* CrFeSiV in F-43m: r2SCAN + spin-orbit coupling orbital moment of V for a-axis magnetisation -0.007 Bohr magnetons, orbital moment of Cr for a-axis magnetisation 0.012 Bohr magnetons, orbital moment of Fe for a-axis magnetisation 0.020 Bohr magnetons
* AlFe2Y2 in Immm: r2SCAN + spin-orbit coupling orbital moment of Y for a-axis magnetisation -0.001 Bohr magnetons